Crystal  Symmetry  Method  Result
K2Zn13Te14  P-4m2  DFT (r2SCAN)  unit cell volume 848.2 Å³; number of formula units Z 1
cadmium metasilicate  P21/c  hybrid DFT (HSE06)  unit-cell volume (60 atoms) 768.0 Å³
LiP4N7  Pmn21  DFT (r2SCAN)  volume of the conventional unit cell 273.8 Å³; number of formula units Z 2
PSeBr  P21/c  r2SCAN+rVV10  cell volume 330.8 Å³; number of formula units Z 4; volume per atom 27.57 Å³
SrMo2S6  C2/m  DFT (r2SCAN)  unit cell volume 426.3 Å³; number of formula units Z 2
RbFeCl3  C2/c  r2SCAN+U+rVV10  volume of the conventional unit cell 504.6 Å³; number of atoms in the cell 20; volume per atom 25.23 Å³
Y2MgHfTe6  P-31m  r2SCAN+rVV10  cell volume (Z = 2) 633.0 Å³; volume per atom 31.65 Å³
AgPa3N4S2  R3m  hybrid DFT (HSE06)  cell volume V (hexagonal axes) 509.4 Å³; number of atoms in the cell 30; volume per atom 16.98 Å³
Na2TiSbO5F  Pc  DFT (r2SCAN)  volume of the unit cell 224.4 Å³; number of formula units Z 2
Au12InSn2  I4/m  PET-OMAD-S (machine-learned potential)  unit cell volume 538.4 Å³; number of formula units Z 2
Ge2SbBiS5  P3m1  rev-vdW-DF2  volume of the unit cell (9 atoms) 206.4 Å³
Sn3S5Se  P3m1  PBE+D3(BJ)  unit cell volume (9 atoms) 207.1 Å³